DFT results

crystal; space group; system; functional; remark; result
hexagonal ZrMoC2; P-6m2, no. 187; -; PET-OMAD-S (machine-learned potential); -; K0 271 GPa
orthorhombic CsCuO2; Cmcm, no. 63; -; HSE06; -; calculated electronic band gap 3.02 eV
cubic Cs3TaSe4; I-43m, no. 217; NM calculation; r2SCAN; -; "density 4.48 g cm⁻³; atomisation energy per atom 3.87 eV atom⁻¹"
tetragonal HfTi2C3; I4/mmm, no. 139; -; r2SCAN; without LO-TO splitting; highest-frequency Γ mode without LO–TO splitting 686 cm^-1